DFT results

Calculations on Er2MgS4 (Fd-3m) with r2SCAN shifted to the HSE06 gap yield an energy at which direct absorption first reaches 10 per micrometre of 3.94 eV, a direct absorption coefficient at 589 nm of 0.00 per μm and an ideal PCE at 0.5 μm absorber thickness (direct transitions only) of 1.2 %.